When ZrNbAg₂Ge₄ (P4mm, tetragonal) is calculated with r2SCAN meta-GGA, the formation energy per atom is -0.27 eV per atom.

When Sm₃OsO₇ (Cmcm, orthorhombic) is calculated with r2SCAN meta-GGA, the formation energy per atom is -2.99 eV per atom.

We ran vdW-DF2 on ZrAg₅O₃ (P31m, trigonal) and found that its formation energy per atom is -1.03 eV per atom.

When YZr₂Pt₂CuSb₄ (Cc, monoclinic) is calculated with r2SCAN meta-GGA, the formation energy per atom is -0.85 eV per atom.

We ran r²SCAN+rVV10 on Cu₂MgSnTe₄ (I4̄, tetragonal) and found that its formation energy per atom is -0.35 eV per atom.

When Y₃Sc₃AuSi₂ (P6̄2m, hexagonal) is calculated with PET-MAD-S 1.6 (machine-learned potential), the formation energy per atom is -0.70 eV per atom.

We ran r²SCAN+rVV10 on Ge₂O₃ (R3̄, rhombohedral) (remark: doubtful: it includes the strain energy of another functional's geometry) and found that its formation energy per atom is -1.64 eV per atom.

When SrHfO₃ (strontium hafnate) (R3̄c, rhombohedral) is calculated with r2SCAN meta-GGA, the formation energy per atom is -3.65 eV per atom. As measured, SrHfO3 (monoclinic) has a formation enthalpy of -1827 kJ/mol.

We ran r2SCAN meta-GGA on Pt₃Si (C2/m, monoclinic) and found that its formation energy per atom is -0.53 eV per atom. When Pt3Si (phase not stated) is measured, the formation enthalpy is -211 kJ/mol (298 K).

We ran r2SCAN meta-GGA on SrAgAuZn2 (Imm2) and found that its formation energy per atom is -0.37 eV per atom.

When TiCo₂AsP (P3̄m1, trigonal) (m/n superlattice, m = 2, n = 2) is calculated with DFT (PBEsol), the formation energy per atom is -0.70 eV per atom.

When NbZrSe₂Te₂ (Cm, monoclinic) is calculated with r²SCAN-L (remark: doubtful: it includes the strain energy of another functional's geometry), the formation energy per atom is -0.94 eV per atom.